Q: What does r²SCAN give for LaNi2P2 (I4/mmm, No. 139)?
A: The mean density of states in a window of roughly ±0.2 eV centred on EF is 0.390 states/eV per atom, the directionally averaged bare plasma frequency is 4.053 eV, the ħω_p,ab is 3.882 eV, the c-axis Drude plasma frequency is 4.375 eV, the (ρλ)_avg over directions is 15.40 10⁻¹⁶ Ω m² and the resistivity–mean free path product in the basal plane is 17.05 10⁻¹⁶ Ω m².

Q: What does GGA-PBEsol give for Mg3Y3Pt2Cu (P31m, No. 157)?
A: The mean density of states in a window of roughly ±0.4 eV centred on EF is 0.718 states/eV per atom.

Task: estimate the r²SCAN+rVV10 result for Fd-3m LaNi2(111) on Pm-3m MgPd(111).
Answer: shortest interfacial contact distance 2.49 Å

Q: What does r²SCAN+rVV10 with HSE06 band edges give for NbSe2(0001) on a FeAs2(010) substrate, fit 2 (remark: this method failed a lab check: a barrier's change between two metals on one substrate)?
A: The φBn is 0.406 eV and the φBp is 0.918 eV.

Q: What does HSE give for V2Si2O7 (Fd-3m, No. 227)?
A: The computed Eg (direct) is 3.64 eV.

Q: What does r²SCAN+rVV10 give for SiBiP (Cc) (remark: metallic, and in good metals electrons carry most of the heat)?
A: The bulk/shear modulus ratio is 2.19, the speed of longitudinal sound waves is 3.37 km s⁻¹, the transverse wave speed cT is 1.80 km s⁻¹, the mean sound velocity vm is 2.01 km s⁻¹, the θ_Debye is 205 K and the lower limit of lattice thermal conductivity is 0.45 W/(m K).

Q: What does GGA-PBEsol give for Mg5Zn2O7 (I4/mmm, No. 139) (at 10 GPa)?
A: The lowest zone-center optical phonon frequency (negative if imaginary) is 103.3 cm^-1, the direction-averaged lattice contribution to the thermal conductivity at 300 K is 27.13 W/(m K), the κL (⊥ c, 300 K) is 30.58 W/(m K) and the isotopically pure lattice thermal conductivity κ_pure at 300 K, averaged over x, y and z is 28.41 W/(m K).

Q: What does AM05 give for SiGeO4 (Pnc2, No. 30)?
A: The relative permittivity εr (electronic contribution, averaged over directions) is 3.875 and the zero-frequency electronic refractive index (directional average) is 1.968.

Task: estimate the r²SCAN+U result for PbNiPdO4 (Imma).
Answer: Vzz at the Pb nucleus 13.2 ×10²¹ V/m², Pb-site field-gradient asymmetry parameter 0.01, Vzz at the Ni nucleus -1.41 ×10²¹ V/m², Ni-site field-gradient asymmetry parameter 0.10, absolute value of the nuclear quadrupole coupling constant of nickel 5.53 MHz and highest zero-field quadrupole resonance frequency of the Ni nuclei 2.77 MHz

Task: estimate the HSE result for C15H19NO3S (P-1, No. 2).
Answer: computed Eg (direct) 4.76 eV and computed Eg (with SOC) 4.76 eV

Q: What does r²SCAN give for SrYAl6 (Pmm2)?
A: The ħω_p is 3.95 eV, the √⟨v_F²⟩ is 5.65 ×10⁵ m/s, the ρ0λ product is 19.3 ×10⁻¹⁶ Ω m², the minimum unscreened plasma frequency is 3.20 eV, the plasma frequency along the direction where it is highest is 4.40 eV and the ρλ along the most favorable axis is 15.9 ×10⁻¹⁶ Ω m².

Task: estimate the r²SCAN result for Mg5Au (Cmmm, No. 65).
Answer: DOS at EF with SOC 0.30 per eV per atom

Task: estimate the r²SCAN result for Nb2MnSi2 (P4/mbm).
Answer: ⟨q_Bader⟩(Nb) 0.87 e, ⟨q_Bader⟩(Mn) 0.32 e and ⟨q_Bader⟩(Si) -1.03 e

Q: What does GGA-PBEsol give for Ti4N3 (Cmmm)?
A: The bulk modulus B is 241 GPa.

Task: estimate the r²SCAN result for Y2AsP (P4/mmm, No. 123).
Answer: Vzz at the As nucleus -0.13 ×10²¹ V/m², As-site field-gradient asymmetry parameter 0.00, absolute value of the nuclear quadrupole coupling constant of arsenic 0.965 MHz, highest zero-field quadrupole resonance frequency of the As nuclei 0.483 MHz, Vzz at the P nucleus 0.05 ×10²¹ V/m² and P-site field-gradient asymmetry parameter 0.00

Q: What does r²SCAN give for the (102) surface of CaDy2Ta2WN6 (Pnma, No. 62)?
A: The vacuum work function is 2.52 eV.

Q: What does r²SCAN+rVV10 shifted to the HSE06 gap give for Rb2N2Cl (C2/m, No. 12)?
A: The refractive index for 589 nm light polarised at an angle of 39° to the a-axis is 0.59, the refractive index along c* at a wavelength of 589 nm is 1.59 and the 589 nm refractive index along an indicatrix axis inclined at 39° to b is 4.71.

Q: What does r²SCAN give for VNiSb (I4/mmm, No. 139)?
A: The magnetic moment is 0.00 μ_B/atom.

Q: What does r²SCAN shifted to the HSE06 gap give for RhGeSe (P2_1, No. 4)?
A: The computed E_onset − Eg is 0.32 eV, the absorption threshold for vertical transitions at α = 10 μm⁻¹ is 1.12 eV, the α_direct at λ = 589 nm is 34 per μm and the ideal solar conversion efficiency of a 0.5 micron thick PV cell without phonon-assisted absorption is 17.8 %.

Task: estimate the r²SCAN result for HfTiMn (Amm2, No. 38).
Answer: shortest Mn–Mn bond length 2.52 Å, shortest Ti–Mn bond length 2.57 Å, shortest Hf–Ti bond length 2.99 Å and shortest Hf–Mn bond length 3.03 Å

Task: estimate the r²SCAN+rVV10 result for CsScP2Se3S4 (C2, No. 5).
Answer: Vzz at the Cs nucleus 5.59 ×10²¹ V/m², Cs-site field-gradient asymmetry parameter 0.62, absolute value of the nuclear quadrupole coupling constant of cesium 0.463 MHz, highest zero-field quadrupole resonance frequency of the Cs nuclei 0.095 MHz, Vzz at the Sc nucleus -1.12 ×10²¹ V/m² and Sc-site field-gradient asymmetry parameter 0.51

Task: estimate the HSE result for valence-band holes in rocksalt holmium bismuthide.
Answer: maximum PF/τ at 300 K 0.23 ×10¹⁰ W/(m K² s), maximum PF/τ at 600 K 0.91 ×10¹⁰ W/(m K² s) and maximum PF/τ at 900 K 1.9 ×10¹⁰ W/(m K² s)

Task: estimate the HSE result for electrons trapped by the film itself in non-crystalline LaSiO (atomic ratio La:Si:O = 18.2:18.2:63.6) (remark: this method failed its lab check; a learned potential made the glass).
Answer: CTL standard deviation across sites, (0/-1), relative to E_VBM 0.28 eV, CTL standard deviation across sites, (-1/-2), relative to E_VBM 0.33 eV and CTL standard deviation across sites, (0/-2), relative to E_VBM 0.22 eV

Q: What does r²SCAN+rVV10 give for Sr3Zn2Bi4 (C2/m, No. 12)?
A: The n(Zn 3d) per atom summed over filled states is 10, the EF-referenced center of mass of the occupied Zn 3d partial DOS is -7.50 eV, the n(Bi 6s) per atom summed over filled states is 1.9, the EF-referenced center of mass of the occupied Bi 6s partial DOS is -10.87 eV, the n(Bi 6p) per atom summed over filled states is 4.4 and the EF-referenced center of mass of the occupied Bi 6p partial DOS is -2.17 eV.

Task: estimate the r²SCAN + spin-orbit coupling result for electron carriers in BaCa2(AsO4)2 (R-3, No. 148).
Answer: thermoelectric power (TEP) at 900 K with doping of 1e+18 per cubic centimetre -537 μV K⁻¹, thermoelectric power (TEP) at 900 K with doping of 1e+19 per cubic centimetre -340 μV K⁻¹ and thermoelectric power (TEP) at 900 K with doping of 1e+20 per cubic centimetre -158 μV K⁻¹

Q: What does r²SCAN+rVV10 give for Rb3Y2ThS6 (C2/m, No. 12)?
A: The ħω_p is 2.10 eV, the √⟨v_F²⟩ is 3.60 ×10⁵ m/s, the ρ0λ product is 41.5 ×10⁻¹⁶ Ω m², the minimum unscreened plasma frequency is 1.74 eV, the plasma frequency along the direction where it is highest is 2.28 eV and the ρλ along the most favorable axis is 36.6 ×10⁻¹⁶ Ω m².

Q: What does HSE give for Ta4S9Br8 (I4mm)?
A: The computed energy gap is 1.81 eV.

Q: What does EV93 give for Rb2PbSe2O8 (R-3m)?
A: The computed direct band gap is 4.522 eV.

Q: What does r²SCAN give for Li5SbS4Cl2 (Amm2, No. 38)?
A: The Vzz at the Sb nucleus is -0.67 ×10²¹ V/m², the Sb-site field-gradient asymmetry parameter is 0.94, the absolute value of the nuclear quadrupole coupling constant of antimony is 8.80 MHz, the highest zero-field quadrupole resonance frequency of the Sb nuclei is 2.35 MHz, the Vzz at the Cl nucleus is 1.38 ×10²¹ V/m² and the Cl-site field-gradient asymmetry parameter is 0.72.

Q: What does r²SCAN+U give for KFeHBP2O9 (P-1, No. 2)?
A: The bulk/shear modulus ratio is 1.72, the speed of longitudinal sound waves is 6.32 km s⁻¹, the transverse wave speed cT is 3.61 km s⁻¹, the mean sound velocity vm is 4.02 km s⁻¹, the θ_Debye is 531 K and the lower limit of lattice thermal conductivity is 1.5 W/(m K).

Task: estimate the r²SCAN result for a configurationally random alloy of MgxZn1−xWO4 (x = 0.25) (P2/c, No. 13).
Answer: ΔHf -2.27 eV per atom

Q: What does r²SCAN+rVV10 give for non-crystalline C:H (49 at.% H, 1.513 g/cc) (remark: a learned potential made the glass; this method failed its lab check; its conductivities tend to be low)?
A: The AF thermal conductivity at 100 K is 0.319 W/(m K), the AF thermal conductivity at 150 K is 0.448 W/(m K), the AF thermal conductivity at 200 K is 0.549 W/(m K), the AF thermal conductivity at 250 K is 0.629 W/(m K), the AF thermal conductivity at 400 K is 0.791 W/(m K) and the AF thermal conductivity at 500 K is 0.857 W/(m K).